Calculated properties

cadmium phosphorus triselenide (Cd$_{2}$P$_{2}$Se$_{6}$) [C2/m] by r²SCAN+rVV10 -> unit cell volume (Z = 2) 504.0 Å³, volume per atom 25.20 Å³
CuMnSb [I$\bar{4}$m2] by DFT (PBE) -> volume of the conventional unit cell (6 atoms) 113.0 Å³, volume per atom 18.84 Å³
CaMg$_{2}$Au$_{2}$ [I4/mmm] by MACE-MPA-0 (machine-learned potential) -> cell volume V (10 atoms) 227.9 Å³, volume per atom 22.79 Å³
calcium peroxide (CaO$_{2}$) [C2/c] by DFT (r2SCAN) -> unit cell volume 149.0 Å³, number of atoms in the cell 12
LiTlBr2 [Cmcm] by r²SCAN+rVV10+SOC -> unit-cell volume (16 atoms) 461.7 Å³
La2HfO2 [I4/mmm] by hybrid DFT (HSE06) -> cell volume 260.1 Å³, number of atoms in the cell 10, volume per atom 26.01 Å³
Ba$_{2}$La$_{2}$O$_{5}$ [Cmce] by hybrid DFT (HSE06) -> unit cell volume 622.1 Å³, number of atoms in the cell 36
Cs$_{3}$ReO$_{5}$ [P3$_{1}$21] by hybrid DFT (HSE06) -> unit cell volume (Z = 3) 611.8 Å³
Sb$_{2}$Ga$_{2}$PAs$_{3}$ [R3m] by DFT (PBE) -> volume of the conventional unit cell (hexagonal axes) 693.3 Å³, number of formula units Z 3, volume per atom 28.89 Å³
CuInAl [Amm2] by DFT (PBE) -> volume of the unit cell 423.7 Å³, number of formula units Z 8
copper(I) fluoride (CuF) [F$\bar{4}$3m] by r²SCAN0 -> cell volume V (8 atoms) 110.3 Å³, volume per atom 13.79 Å³
CsInCl3 [I4/m] by HSE06+D3 -> unit-cell volume 3120 Å³, number of atoms in the cell 100
Sc4RhIn [P4/mmm] by hybrid DFT (HSE06) -> volume of the unit cell 128.1 Å³, number of atoms in the cell 6
Ta4CN3 [P-6m2] by DFT (r2SCAN) -> volume of the unit cell 87.43 Å³, number of atoms in the cell 8
KLaCr$_{2}$O$_{6}$ [P4/mmm] by DFT (PBE) -> volume of the conventional unit cell (10 atoms) 114.0 Å³, volume per atom 11.40 Å³
PtNiSi2 [Pmn21] by CHGNet 0.3.0 (machine-learned potential) -> unit cell volume (8 atoms) 110.9 Å³
Cs$_{2}$SrSiO$_{4}$ [P$\bar{3}$m1] by MACE-MPA-0 (machine-learned potential) -> conventional cell volume 147.4 Å³, number of atoms in the cell 8
Na3Ni2OsO6 [C2/m] by DFT (r2SCAN) -> volume of the unit cell 252.7 Å³, number of formula units Z 2
La7Cu16ZrO32 [P1] by r²SCANh -> volume of the unit cell 654.6 Å³, number of atoms in the cell 56, volume per atom 11.69 Å³
Zn$_{3}$Sb$_{2}$As$_{4}$ [C2/c] by r²SCAN+rVV10 -> unit-cell volume (144 atoms) 3696 Å³
ErTa$_{2}$B$_{6}$ [P6/mmm] by DFT (PBE) -> unit cell volume (Z = 1) 88.83 Å³
TaNb3Co2Si4 [C2] by PET-OMat-S (machine-learned potential) -> cell volume V 285.2 Å³, number of atoms in the cell 20, volume per atom 14.26 Å³
ZrTiNi$_{2}$Ge$_{4}$ [P4mm] by r²SCAN+rVV10 -> unit cell volume 121.3 Å³, number of atoms in the cell 8, volume per atom 15.17 Å³
La$_{2}$GaBO$_{6}$ [Fm$\bar{3}$m] by DFT (LDA) -> volume of the conventional unit cell 398.5 Å³, number of atoms in the cell 40